DFT results

DFT (r2SCAN) predicts that TlTa(AsO4)2 [P-3m1] has an electron density of states mass of 1.9 m_e, an effective density of conduction states at 300 K of 6.6e+19 per cm³, a distance to the next conduction band of 0.40 eV, a hole mass of 5.9 m_e, a hole density of states mass of 9.5 m_e and an effective density of valence states at 300 K of 7.4e+20 per cm³.